Ga5Co6V in Cmmm by r2SCAN => single-crystal elastic constant C11 326 GPa, single-crystal elastic constant C12 93.3 GPa, single-crystal elastic constant C13 141 GPa, single-crystal elastic constant C22 324 GPa, single-crystal elastic constant C23 143 GPa, single-crystal elastic constant C33 258 GPa
AgSnBi in P4/nmm by HSE06 => density of states within about 0.4 eV of the Fermi energy 0.451 states/eV per atom
SrLa2Zn2Ga2 in R-3m by r2SCAN => bare plasma frequency ωpl 1.77 eV, rms electron group velocity at EF 3.89 ×10⁵ m/s, bulk resistivity × electron mean free path 63.7 ×10⁻¹⁶ Ω m², lowest plasma frequency ωp 1.36 eV, Drude plasma energy (maximum over directions) 1.94 eV, resistivity scaling figure of merit ρλ for the best axis 52.5 ×10⁻¹⁶ Ω m²
Sn/AlGaAs2 (001) metal-semiconductor junction by r2SCAN => interfacial energy 0.451 J/m²
CdTlCsCl6 in P312 by r2SCAN+rVV10 shifted to the HSE06 gap => optical absorption edge at 1 μm⁻¹ (direct transitions only) 3.94 eV, computed blueshift of the absorption onset from the bandgap 0.20 eV, optical absorption edge at 10 μm⁻¹ (direct transitions only) 4.23 eV, direct-transition absorption coefficient α(589 nm) 0.00 per μm, limiting efficiency of a 0.5-micrometre-thick solar cell based on the direct absorption spectrum 0.1 %
Zn2HgSe2S in Cmc2_1 by HSE06 with spin-orbit coupling where it matters, averaged at 300 K, over all directions => HSE06 mean hole effective mass mh* 0.73 m0
Co2Ba4S4I5 in I4/m by r2SCAN+rVV10 => Js 0.024 T
Al3BC3 in P6_3cm, B self-interstitial by r2SCAN with HSE06 band edges (remark: further charges may be stable) => PL FWHM (300 K, hole capture, initial charge +1) 0.59 eV
Mg3GeTe4 in R-3m by r2SCAN+rVV10 => atomic volume 26.2 Å³ per atom
V2Ru3Ir3 in P-6m2 by r2SCAN => B0 325 GPa
NbAg2RbS4(101) slab in I222 by r2SCAN+rVV10 => surface energy per unit area 0.31 J/m²
IrRuSrO6 in P312 by PBEsol => a-axis length 5.262 angstrom, length of lattice vector c 5.110 angstrom, mass density 6.462 g cm⁻³, mean nearest-neighbour distance 1.999 angstrom
BiSc6Te5 in C2/m by r2SCAN+rVV10 => absorption cross section per particle volume (C_abs/V) for a small sphere immersed in water, 400 to 700 nm 15 μm²/μm³, absorption cross section per particle volume (C_abs/V) for a small sphere immersed in water, 700 to 1350 nm 18 μm²/μm³
weberite-type Na2Te2O7 by diffusion Monte Carlo on cohesion (with LDA's fixed nodes, against r2SCAN) => ΔE_coh (DMC − DFT) -0.27 eV/atom
Bi2YbO4Br in P4/mmm by r2SCAN => maximum phonon wavenumber 589 1/cm, average phonon frequency ⟨ω⟩ 252 1/cm, Debye temperature from the mean phonon frequency 484 K, largest frequency gap in the phonon band structure 0 1/cm, ZPVE 46.9 meV per atom, specific isochoric heat capacity cv at T = 298 K 0.232 J/g·K
GdSc2ZnN in P4/mmm by PBEsol+SOC => net magnetic moment μ 1.48 μB per atom
Cu4Fe2SeS3 in Cm by r2SCAN => computed bandgap energy 0.00 eV
NdCaTlCl6 in P-31c by r2SCAN+rVV10 => me* (∥ ab) 2.6 m0, electron effective mass along the c axis 2.4 m0
InCo2Y2 in Immm by PBEsol (remark: without LO-TO splitting) => highest optical phonon frequency at Γ 248 1/cm
CdOs5Ti6 in P4/mmm by r2SCAN => r2SCAN resistivity of a square wire of width 8 nm at room temperature 47.7 μΩ·cm
BeCdS2(320) slab in Pna2_1 by PBEsol => surface energy per unit area 0.49 J/m²
AlSc3O6 in R-3 by r2SCAN+rVV10 => B0 197 GPa
Sn8Pd40RhY7 in I4/mmm by r2SCAN => maximum local magnetic moment 1.00 μB, Js 0.00 T, abs(P(EF)) 0.00 %, min(E_non-FM) − EFM -17 meV per magnetic atom
ZnCsAs(11-20) slab in P-6m2, 8.4 Å film by HISS+SOC => surface ionization potential (IP) 3.74 eV